orthorhombic francium ytterbium iodide (FrYbI₃) in Cmcm, No. 63 was studied in r2SCAN+rVV10, where its mean Bader basin volume (Fr) equals 43.3 Å³, its mean Bader basin volume (Yb) equals 18.3 Å³ and its mean Bader basin volume (I) equals 51.8 Å³.